Computed values

| Formula | Space group | Method | Result |
|---|---|---|---|
| Ag2CdSe2SiTe2 | #5 | r2SCAN+rVV10 and r2SCAN | electron Frohlich coupling 0.277; electron polaron binding 5.7 meV; electron polaron mass 0.12 m_e; mean longitudinal polar phonon 20 meV |
| O4Y2 | #12 | DFT (r2SCAN) | electron Frohlich coupling 3.14; electron polaron binding 220 meV; electron polaron mass 3.1 m_e; mean longitudinal polar phonon 67 meV |
| wurtzite BeSe | P63mc | DFT (r2SCAN) | electron Frohlich coupling 0.390; electron polaron binding 28 meV; electron polaron mass 0.42 m_e; hole Frohlich coupling 0.516; hole polaron binding 37 meV; hole polaron mass 0.88 m_e |
| TlTmTe2 | R-3m | r2SCAN+rVV10 and r2SCAN | electron Frohlich coupling 1.46; electron polaron binding 23 meV; electron polaron mass 0.66 m_e; hole Frohlich coupling 0.854; hole polaron binding 14 meV; hole polaron mass 0.24 m_e |
| BrMoS | #216 | DFT (r2SCAN) | electron Frohlich coupling 0.242; electron polaron binding 5.3 meV; electron polaron mass 0.76 m_e; mean longitudinal polar phonon 22 meV |
| AsMgPSi | #24 | DFT (r2SCAN) | electron Frohlich coupling 0.262; electron polaron binding 13 meV; electron polaron mass 0.37 m_e; hole Frohlich coupling 0.281; hole polaron binding 14 meV; hole polaron mass 0.39 m_e |
| CuZn2AlS4 (copper zinc aluminum sulfide) | #121 | DFT (r2SCAN) | electron Frohlich coupling 0.455; electron polaron binding 20 meV; electron polaron mass 0.24 m_e; hole Frohlich coupling 1.04; hole polaron binding 46 meV; mean longitudinal polar phonon 44 meV |
| Sr3WO6 | R-3 | DFT (r2SCAN) | electron Frohlich coupling 3.49; electron polaron binding 253 meV; mean longitudinal polar phonon 69 meV |
| AgAlTeS | Cc | r2SCAN+rVV10 and r2SCAN | electron Frohlich coupling 0.346; electron polaron binding 12 meV; electron polaron mass 0.19 m_e; hole Frohlich coupling 0.603; hole polaron binding 21 meV; hole polaron mass 0.50 m_e |
| O7Si2SnZr | #5 | DFT (r2SCAN) | electron Frohlich coupling 5.00; electron polaron binding 262 meV; hole Frohlich coupling 6.88; mean longitudinal polar phonon 48 meV |
| F2La2SSe | #99 | DFT (r2SCAN) | electron Frohlich coupling 1.73; electron polaron binding 67 meV; electron polaron mass 0.67 m_e; hole Frohlich coupling 3.41; hole polaron binding 134 meV; mean longitudinal polar phonon 38 meV |
| KNa2GaO3 | Pnma | DFT (r2SCAN) | electron Frohlich coupling 3.41; electron polaron binding 138 meV; electron polaron mass 0.82 m_e; hole Frohlich coupling 9.00; mean longitudinal polar phonon 39 meV |
| ordered Ga0.5Al0.5F3 | #148 | DFT (r2SCAN) | electron Frohlich coupling 3.26; electron polaron binding 233 meV; electron polaron mass 1.2 m_e; hole Frohlich coupling 12.7; mean longitudinal polar phonon 68 meV |
| AlH2Na3O9P2 | #12 | DFT (r2SCAN) | electron Frohlich coupling 3.81; electron polaron binding 209 meV; electron polaron mass 1.3 m_e; mean longitudinal polar phonon 52 meV |
| La3AuO6 (lanthanum gold oxide) | #10 | DFT (r2SCAN) | electron Frohlich coupling 3.22; electron polaron binding 174 meV; electron polaron mass 3.0 m_e; mean longitudinal polar phonon 52 meV |
| I4InLiO12 | #2 | r2SCAN+rVV10 and r2SCAN | electron Frohlich coupling 3.09; electron polaron binding 160 meV; electron polaron mass 2.2 m_e; hole Frohlich coupling 5.99; mean longitudinal polar phonon 50 meV |